When ordered Ga2Ge0.5Si0.5S2 (R3m, #160) is calculated with r2SCAN+rVV10, the mass density is 3.89 g/cc, the energy relative to competing phases is 30 meV per atom and the cohesive energy is 3.92 eV atom⁻¹.